Computed values

1. Ca2Cu2ZrS5 in C2/m, no. 12: r2SCAN meta-GGA absolute value of eQV_zz/h at the copper nucleus 11.0 MHz, highest zero-field quadrupole resonance frequency of the Cu nuclei 5.60 MHz, principal EFG component V_zz at the Zr site -6.67 ×10²¹ V/m², Zr quadrupolar asymmetry parameter η_Q 0.28, absolute value of eQV_zz/h at the zirconium nucleus 28.4 MHz, highest zero-field quadrupole resonance frequency of the Zr nuclei 8.39 MHz
2. Ba2SrAl2O6 in C2/m, no. 12: r2SCAN meta-GGA density ρ 4.553 g cm⁻³, average distance from each atom to its closest neighbor 1.951 Å, length of lattice vector a 10.28 Å, unit-cell parameter b 6.054 Å, c-axis length 6.728 Å, β (conventional cell) 116.9 °
3. Sc3IrO7 in C2221, no. 20: r2SCAN and HSE06 high-frequency dielectric constant 5.59, ionic contribution to the dielectric constant 21.5, refractive index n 2.36, birefringence 0.091, optical reflectivity at photon energies below E_g 0.165, optical polarizability 17.9 Å³ per formula unit
4. Ag4SnBi in P4/mmm, no. 123: PET-OMat-S (machine-learned potential) wavenumber of the lowest-lying optical phonon at the Brillouin zone centre (negative if imaginary) 37.17 cm⁻¹